Computed values

Formula & Symmetry & System & Theory & Remark & ε(1+/1-) − E_v [eV] & E_c − ε(1+/1-) [eV] \\
\hline
Sr2GaTaO6 (strontium gallium tantalate) & I4/m & lithium replacing strontium & DD-RSH-CAM & further charges may be stable & 1.57 & 5.41 \\